First-principles data

At the DFT (PBEsol) level, Mo3Ag in #10 shows an electronic DOS in a window of about ±0.2 eV centered on the Fermi energy of 0.804 states/eV per atom, an average Fermi velocity of 3.879 10⁵ m/s, a modulus of rigidity (Hill average) of 56.78 GPa, a VRH-averaged elastic modulus E of 156.4 GPa, a νH of 0.377 and a longitudinal wave velocity of the polycrystalline aggregate of 5.233 km/s. At the r2SCAN + spin-orbit coupling level, Fe2Ni2Pd2Pt in #12 shows a Ni orbital moment for magnetization along the b axis of 0.051 μB.